Calculated properties

(100)-oriented TiP2S6 surface (Fdd2), a half-occupied layer of S termination above S, P, 2 S, Ti, a half-occupied layer of S and S by r²SCAN => direction-averaged surface stress (tensile positive) -0.1 N/m
(110)-oriented V5Sb4 surface (I4/m), Sb termination above V by r²SCAN => direction-averaged surface stress (tensile positive) 0.5 N/m
(100)-oriented FeNiP6 surface (C2/m), P termination above 2 P by r²SCAN => direction-averaged surface stress (tensile positive) -0.4 N/m
(001)-oriented MnU2N3 surface (Immm), N termination above U by r²SCAN => direction-averaged surface stress (tensile positive) 4.9 N/m
orthorhombic MnNiGe (Pnma), (001) surface, ending in Mn over Ge by r²SCAN => direction-averaged surface stress (tensile positive) 1.7 N/m
(101)-oriented BaZn2Sb2 surface (Pnma), Zn (out of BaZn) termination above Ba (out of BaZn) and Sb by r2SCAN+rVV10 => direction-averaged surface stress (tensile positive) 0.3 N/m
(001)-oriented MgCo2Si surface (P4/mmm), a half-occupied layer of Mg termination above Co by r²SCAN => direction-averaged surface stress (tensile positive) 4.1 N/m
ScAu2In (Fm-3m), (111) surface, ending in half a plane of In over Au by r²SCAN => direction-averaged surface stress (tensile positive) 1.8 N/m